Computed values

Calculations on alpha-Li₂O (+0.75% shear strain between [001] and [110]) with PBEsol yield a nearest-neighbor distance averaged over all atoms of 1.977 Å, a minimum first-shell distance around Li of 1.977 Å and a maximum first-shell bond length around lithium of 1.991 Å. With LDA, we obtain for beryllium hydride (BeH₂) (No. 136) (remark: without LO-TO splitting) a highest-frequency Γ mode without LO–TO splitting of 1771 cm-1. With PBE, we obtain for α-Zr (No. 194) (at 1.5 GPa) a density of states within about 0.2 eV of the Fermi energy of 1.018 states/eV per atom and an average electron speed at the Fermi level of 3.303 10⁵ m/s. Calculations on LiSn intermetallic (No. 123) with r2SCAN yield a solar-weighted absorptance of a planar surface of 17 %, a −ε1/ε2 at 800 nm of 1.40, a reflectance (800 nm) of 87 %, a visible light transmittance of a film 10 nm thick of 37 %, a reflectance difference between polarizations at 800 nm of 10 points and a median-to-maximum ratio of the plasma frequencies along the three principal axes of 1. Calculations on TaIr2Zn (Fm-3m) with PBE yield a calculated VBM–CBM gap of 0.0 eV. With r2SCAN, we obtain for Sr2Ta2Mo2O13 (Fmm2) a density of 6.20 g cm⁻³, an energy above the convex hull of competing phases of 115 meV atom⁻¹ and a cohesive energy per atom of 6.34 eV/atom. With r²SCAN+rVV10, we obtain for a Ba₂Ge₂H(001) slab (No. 59) a surface energy of 0.3 J/m^2. Calculations on La3Lu4Th4 (I4/mmm) with r2SCAN yield a total magnetic moment per atom of 0.0 μB/atom. With PBEsol, we obtain for BGaAs₂ (No. 115) an elastic stiffness c33 of 180.4 GPa, an elastic stiffness c44 of 80.46 GPa, an isotropic Poisson ratio (VRH) of 0.217, a Vickers hardness (empirical model) of 10.14 GPa, a polycrystalline longitudinal sound velocity of 5.887 km/s and a polycrystalline shear wave velocity of 3.538 km/s. With PBE, we obtain for MgSeO₃ (No. 62) a density of 4.25 g cm⁻³, an energy above the convex hull of competing phases of 0 meV atom⁻¹ and a cohesive energy per atom of 4.30 eV/atom. With PBEsol+DMFT at 600 K, paramagnetic, we obtain for RuOCl3 (P42/mnm) (double counting: following, kelvin: 600) a band gap of the paramagnetic state from DMFT of 0.0 eV, a m*/m_DFT from DMFT of 1.5, a Sommerfeld constant per formula unit calculated within DMFT of 12.5 mJ/(mol K²), a largest PM-state long-lived site magnetic moment along one axis calculated with DMFT of 0.6 μB and a largest instantaneous local magnetic moment along one axis from DMFT of 1.77 μB. With PET-MAD-S 1.6 (machine-learned potential), we obtain for Al₃P₂N (No. 44) a Hill-averaged shear modulus GH of 66.52 GPa, a Hill-averaged Young's modulus of 166.1 GPa, an isotropic Poisson ratio (VRH) of 0.249, a Vickers hardness (empirical model) of 10.04 GPa, a polycrystalline longitudinal sound velocity of 8.700 km/s and a polycrystalline shear wave velocity of 5.032 km/s.